Calculated properties

According to rev-vdW-DF2, GaAsP2Te6 (P2_1) has a cell volume (20 atoms) of 582.7 Å³ and a volume per atom of 29.13 Å³.

According to rigid-ion Morse (force field), Al2ZrO5 (Cmcm) has a cell volume of 358.9 Å³ and a number of atoms in the cell of 32.

At the r2SCAN level, MoOSe (P213) shows a cell volume (Z = 4) of 176.9 Å³.

At the rev-vdW-DF2 level, WSTe (P-3m1) shows a unit cell volume of 131.8 Å³ and a number of formula units Z of 2.

According to PBEsol, BCT-ZnO has a unit-cell volume (8 atoms) of 99.27 Å³.

At the LDA level, Ge2Ga2Se5 (P-3m1) shows a unit cell volume of 186.7 Å³, a number of formula units Z of 1 and a volume per atom of 20.75 Å³.

According to r2SCAN, Dy2InSe (Cmcm) has a unit-cell volume of 411.2 Å³ and a number of atoms in the cell of 16.

At the PET-MAD-S 1.6 (machine-learned potential) level, Hf3Si3P8 (Imm2) shows a volume of the unit cell of 561.6 Å³, a number of formula units Z of 2 and a volume per atom of 20.06 Å³.

At the PBEsol level, InGaNAs (R3m) shows a conventional cell volume (hexagonal axes) of 224.3 Å³ and a number of atoms in the cell of 12.

At the r²SCANh level, Zn8ZrSn15O40 (Cm) shows a cell volume of 1660 Å³ and a number of atoms in the cell of 128.

At the r²SCAN+rVV10 level, Li3Se4 (P-6m2) shows a unit cell volume (Z = 1) of 144.3 Å³.

According to PBEsol, TlYCdN2 (Pmm2) has a unit cell volume of 106.4 Å³, a number of formula units Z of 1 and a volume per atom of 21.29 Å³.

At the PBEsol level, chalcopyrite ZnSiP2 (I-42d) shows a conventional cell volume (Z = 4) of 299.8 Å³.

According to optB86b-vdW, SmPd2Al3 (P6/mmm) has a unit cell volume of 106.7 Å³, a number of atoms in the cell of 6 and a volume per atom of 17.79 Å³.

At the r2SCAN level, Ir5Al (P4/mmm) shows a unit cell volume (6 atoms) of 87.88 Å³ and a volume per atom of 14.65 Å³.

At the r2SCAN level, GaSe (Fm-3m) shows a unit cell volume of 163.7 Å³ and a number of atoms in the cell of 8.

According to r²SCAN+rVV10, HfZrPtSe6 (Cm) has a unit cell volume (Z = 2) of 434.4 Å³.

According to HSE06, CaNi2P2 (I4/mmm) has a volume of the conventional unit cell (Z = 2) of 139.9 Å³.

At the r2SCAN level, NbVO5 (P4/nmm) shows a volume of the conventional unit cell (Z = 2) of 186.8 Å³.

At the r2SCAN level, La2Ti3O9 (Pmmm) shows a unit-cell volume of 351.1 Å³ and a number of formula units Z of 2.

According to PBE, SrNaIn2 (Fm-3m) has a cell volume (Z = 4) of 489.7 Å³.

At the r2SCAN level, ScInS2 (R-3m) shows a cell volume (hexagonal axes) of 272.6 Å³, a number of formula units Z of 3 and a volume per atom of 22.72 Å³.

At the r2SCAN level, Cu2GeSeS2 (Cc) shows a cell volume (24 atoms) of 463.9 Å³.

At the HSE06 level, Hg2Zn3S3Te2 (R3m) shows a conventional cell volume (hexagonal axes) of 776.6 Å³ and a number of atoms in the cell of 30.

At the PBE+D3 level, SrPbPI (Pmm2) shows a unit cell volume of 177.1 Å³ and a number of atoms in the cell of 4.

According to r2SCAN, Sr2MgWO6 (I4/m) has a volume of the conventional unit cell (Z = 2) of 247.4 Å³.

At the PBEsol level, HfZrO4 (C2/m) shows a unit cell volume (24 atoms) of 337.4 Å³.

At the LDA level, Ti2AgIn (P4mm) shows a unit cell volume (Z = 1) of 67.92 Å³.

According to r2SCAN, ScFe2Si2 (Pbcm) has a unit cell volume of 263.2 Å³ and a number of atoms in the cell of 20.

At the r2SCAN level, L21 AgAuZn2 shows a unit-cell volume of 248.3 Å³ and a number of formula units Z of 4.

According to r2SCAN, Mn3Se4 (P-1) has a unit-cell volume (7 atoms) of 148.3 Å³ and a volume per atom of 21.19 Å³.

According to r2SCAN, LiAlC (F-43m) has a unit-cell volume of 117.1 Å³ and a number of formula units Z of 4.